DFT (r2SCAN) predicts that Ni7Cu2 in P-31m has a magnetic moment of 4.53 μB per formula unit.
DFT (r2SCAN) predicts that Sc2YCsTe4 in R3m has a total magnetic moment of 0.00 μB per formula unit.
r²SCAN+rVV10 gives BBi in F-43m a magnetic moment per formula unit of 0.00 μB.
DFT (r2SCAN) predicts that Ga3Mn2 in I4/mmm has a magnetic moment of 0.00 μB per formula unit.
DFT (r2SCAN) gives Ta2Hf3C5 in R-3m a total spin moment of 0.00 μB/formula unit.
DFT (PBE) gives orthorhombic cesium lead chloride in Pnma a total magnetic moment of 0.00 μB/formula unit.
DFT (r2SCAN) gives DyAsO4 in I41/amd (remark: other calculations of this phase find no net moment) a total magnetic moment per formula unit of 5.00 μB.
DFT (PBEsol) predicts that FeSrSO2 in P4/mmm (remark: another spin order may be lower) has a total magnetic moment of 3.54 μB/formula unit.
DFT (r2SCAN) gives AuPtPd3 in P21/c a net magnetic moment of 1.33 μB/formula unit.
PBE+D3 predicts that half-Heusler SnPtMn has a magnetic moment of 3.59 μB/formula unit.
DFT (r2SCAN) predicts that MnCoPt2Ni2 in P2/m (remark: another spin order may be lower) has a net magnetic moment of 8.04 μB/formula unit.
r²SCAN+rVV10 predicts that In3Nd10Te3 in P-62m (remark: 4f moments left out; the magnetic order is undecided) has a magnetic moment of 0.42 μB/formula unit.